Calculated properties

[r2SCAN] Sc4AgZn3 (P4/mmm): width of the hyperbolic region = 0.00 eV, mean imaginary part of the interband dielectric function from 800 to 2500 nm = 20